Calculated properties

Ag8Hg3RhSn4Te8Se8 (#5) by r²SCAN+rVV10 → magnetic moment 0.00 μB/formula unit
SrMg15Ta8N24 (#1) by r²SCANh → magnetic moment 0.00 μB per formula unit
SrCu (#194) by PBEsol → total magnetic moment 0.00 μB/formula unit
Gd2AuSn4 (#115) by PBEsol (remark: another spin order may be lower) → total spin moment 14.02 μB/formula unit
VRe3C2 (#194) by PBEsol → magnetic moment 0.00 μB per formula unit
Fe2SnGe (#129) by r2SCAN (remark: the magnetic order is undecided) → total spin moment 0.00 μB per formula unit
Mn3Ta6O11 (P-3m1) by r²SCAN+U (remark: the magnetic order is undecided) → total moment μ_tot 0.00 μB per formula unit
Bi3O2S2Cl (#107) by r²SCAN+rVV10 → total magnetic moment 0.00 μB per formula unit
Ru4CoAu4 (#139) by r2SCAN (remark: another spin order may be lower) → magnetic moment 5.17 μB/formula unit
LiSr7GdMg7O16 (#6) by r2SCAN (remark: the magnetic order is undecided) → total spin moment 7.00 μB per formula unit
CoRh3Ir12 (#123) by r2SCAN → total spin moment per formula unit 0.00 μB
CsYbS2 (#166) by r²SCAN+rVV10 → total moment μ_tot 0.00 μB per formula unit
Na2Li2Cu2Se3 (#107) by HSE06 → total magnetic moment per formula unit 0.00 μB
ZrSnS3 (#62) by HSE06+D3 → total spin moment 0.00 μB/formula unit
VSnPtSe6 (#8) by r2SCAN (remark: another spin order may be lower) → total moment μ_tot 1.38 μB per formula unit
AuSbTe (#198) by r²SCAN+rVV10 → magnetic moment per formula unit 0.00 μB